DFT results

Within GGA-PBEsol, $\mathrm{C_{i}}^{×}$ in NiCu$_{11}$Sn$_{4}$ intermetallic (space group Pmm2) (32-atom host supercell, chemical potentials taken from the elemental phases) (remark: doubtful) is found to have a defect formation energy of 2.90 eV.